{"compound": "Ti2MnSb3", "space_group": "P63/mmc, #194", "method": "r²SCAN", "energy of formation [eV/atom]": -0.46}
{"compound": "Pd8In", "space_group": "I4/mmm, #139", "method": "PET-OMat-S (machine-learned potential)", "energy of formation [eV/atom]": -0.22}
{"compound": "GdFeO3-type YTiO3", "method": "HSE06", "energy of formation [eV/atom]": -3.43}
{"compound": "AsRhF6", "space_group": "R-3, #148", "method": "SevenNet-0 (machine-learned potential)", "energy of formation [eV/atom]": -1.71}
{"compound": "VZrS3Se", "space_group": "Cm, #8", "method": "optPBE-vdW", "energy of formation [eV/atom]": -1.23}
{"compound": "Cr3Ti(PO4)6", "space_group": "P1", "method": "r²SCAN+U", "energy of formation [eV/atom]": -2.29}
{"compound": "VW5Ir6", "space_group": "Immm, #71", "method": "r²SCAN", "energy of formation [eV/atom]": -0.34}
{"compound": "CaMg6Al", "space_group": "Amm2, #38", "method": "r²SCAN", "energy of formation [eV/atom]": 0.00}
{"compound": "CaMnGe2O6", "space_group": "C2/c, #15", "method": "r²SCAN+U", "energy of formation [eV/atom]": -2.33}
{"compound": "Na3MoO4Cl", "space_group": "P4/nmm, #129", "method": "r²SCAN", "energy of formation [eV/atom]": -2.22}
{"compound": "Ca2ZnTe3", "space_group": "P-3m1, #164", "method": "PBEsol", "energy of formation [eV/atom]": -1.09}
{"compound": "Bi3IrS6", "space_group": "P21/m", "method": "r²SCAN+rVV10", "energy of formation [eV/atom]": -0.40}
{"compound": "Pd2Au", "space_group": "C2/c, #15", "method": "r²SCAN", "energy of formation [eV/atom]": -0.04}
{"compound": "Bi2Mg4O9", "space_group": "P-3c1, #165", "method": "r²SCAN", "energy of formation [eV/atom]": -2.04}
{"compound": "K2TiF6", "space_group": "Fm-3m", "method": "HSE06", "energy of formation [eV/atom]": -3.39}
{"compound": "NiAu", "space_group": "P4/nmm, #129", "method": "r²SCAN", "energy of formation [eV/atom]": 0.09}
{"compound": "LaGa3", "space_group": "Pmmn, #59", "method": "SOGGA", "energy of formation [eV/atom]": -0.59}
{"compound": "Cr2FeIr9", "space_group": "P4/mmm, #123", "method": "r²SCAN", "energy of formation [eV/atom]": -0.19}
{"compound": "Sr8Zr2Ta19Fe14Co7Sn5Sb16S8", "space_group": "Imm2, #44", "method": "r²SCAN", "energy of formation [eV/atom]": -0.67}
{"compound": "monoclinic MoO2", "method": "HSE06", "energy of formation [eV/atom]": -1.91, "measured": "formation enthalpy = -588.9 kJ/mol, or -2.035 eV/atom (298 K)"}
{"compound": "Sc12Ni6In", "space_group": "Im-3, #204", "method": "r²SCAN", "energy of formation [eV/atom]": -0.38}
{"compound": "RhIrPdPt", "space_group": "R3m", "method": "r²SCAN", "energy of formation [eV/atom]": 0.02}
{"compound": "LaRh2Pt3", "space_group": "Cmmm, #65", "method": "vdW-DF2", "energy of formation [eV/atom]": -0.70}
{"compound": "Pd8GaAs2", "space_group": "Immm, #71", "method": "r²SCAN", "energy of formation [eV/atom]": -0.40}
{"compound": "Zr5Ga3", "space_group": "I4/mcm, #140", "method": "LDA", "remark": "doubtful: it includes the strain energy of another functional's geometry", "energy of formation [eV/atom]": -0.56}
{"compound": "MgAlB15C", "space_group": "P21/c, #14", "system": "spin-unpolarized", "method": "r²SCAN", "energy of formation [eV/atom]": -0.05}
{"compound": "Cd2AsI", "space_group": "I-42d, #122", "method": "PET-OMAD-S (machine-learned potential)", "energy of formation [eV/atom]": -0.29}
{"compound": "HP-KB3O5", "method": "r²SCAN", "energy of formation [eV/atom]": -2.58, "measured": "K2B6O10 (phase not stated): formation enthalpy = -1107.4 kcal/mol (polycrystal, 298 K, solution calorimetry)"}
{"compound": "Ba2SrAu", "space_group": "Cmcm", "method": "r²SCAN", "energy of formation [eV/atom]": -0.42}
{"compound": "La2IrCu3", "space_group": "R-3m", "method": "r²SCAN", "energy of formation [eV/atom]": -0.28}
{"compound": "Ra2AgCl6", "space_group": "P21/c, #14", "method": "r²SCAN+rVV10", "energy of formation [eV/atom]": -2.17}
{"compound": "Y3MgSn2", "space_group": "P-62m, #189", "method": "r²SCAN", "energy of formation [eV/atom]": -0.65}